Compound; Space group; Case; Functional; Remark; Result
cubic ZrSr6O8; Fm-3m, No. 225; V_{O} defect, 24e site (0.21, 0, 0); r²SCAN with HSE06 band edges; further charges may be stable; emission width at 300 K (hole capture at charge +1) 0.58 eV
SrCuAs; P63/mmc; C on As's site, in the growth that favours it most; r²SCAN with HSE06 band edges; further charges may be stable; formation energy with Fermi level at valence band top (charge -1) 2.69 eV
cubic Cr2Al3Y3O12; Ia-3d, No. 230; calculated at 300 K; r²SCAN+U; -; "isotopically pure lattice thermal conductivity 10 W/(m K); isochoric heat capacity 2.64 MJ/(m³ K); heat capacity weighted anharmonic linewidth percent of frequency 1.1; cubic forces at classical thermal displacements percent of harmonic 13"
Zr4GeTe5; C2/m; -; r²SCAN+rVV10; -; "electrons per atom (filled shells, Zr 4d) 3.0; band centre from the Fermi level (filled shells, Zr 4d) -2.74 eV; electrons per atom (filled shells, Ge 4s) 1.4; band centre from the Fermi level (filled shells, Ge 4s) -9.10 eV; electrons per atom (filled shells, Ge 4p) 3.1; band centre from the Fermi level (filled shells, Ge 4p) -2.86 eV"
cubic Na4SiTe4; P-43m, No. 215; -; SCAN; -; energy of formation -0.70 eV per atom
tribarium silicate (110) [I4/mcm]/ruthenium diphosphide (010) [Pnnm]; -; -; r²SCAN+rVV10; -; shortest distance across 1.59 Å
L12 GaFe3; Pm-3m, No. 221; isolated Ir solute atom; r2SCAN; it replaces Fe; "heat of solution at saturation 0.22 eV; change of volume 5.2 Å³ per solute atom; solute moment 0.5 μB"
monoclinic PdAgNa2O4; P2/m, No. 10; -; r²SCAN shifted to the HSE06 gap; -; "refractive index at long wavelengths 2.57; electronic permittivity 6.62; refractive index at 589 nm 4.34; birefringence at long wavelengths 0.655; birefringence at 589 nm 3.725; onset of direct absorption at 1 per μm 1.94 eV"